| compound | space group | method | phonon cutoff frequency [1/cm] | frequency of the highest longitudinal optical (LO) mode at the Γ point [1/cm] | average phonon wavenumber [1/cm] | T$_D$ derived from the average phonon frequency [K] | largest phonon band gap [1/cm] | zero-point energy (ZPE) [meV/atom] |
|---|---|---|---|---|---|---|---|---|
| silver zinc fluoride (AgZnF$_5$) | P$\bar{1}$ | DFT-r2SCAN | 630 | 630 | 257 | 493 | 27 | 47.8 |
| ordered Ba$_{0.75}$Sr$_{0.25}$S | Cmmm | r²SCAN+rVV10 | 268 | 268 | 139 | 267 | 0 | 25.9 |